First-principles data

PBE+D4 predicts that β-cristobalite SiO₂ [I4̄2d] has a conventional cell volume (Z = 4) of 165.2 Å³. DFT-PBE predicts that the potassium tantalum oxide KTaO₃ [Pm3̄m] has a conventional cell volume (5 atoms) of 65.20 Å³. DFT-r2SCAN predicts that Pt₆Ni₂₆Ge₃₀BAs [Pm] has a conventional cell volume (Z = 1) of 881.9 Å³. DFT-r2SCAN predicts that the gold indium hafnium oxide AuInHfO₅ [P2₁] has a conventional cell volume of 402.9 Å³ and a number of atoms in the cell of 32.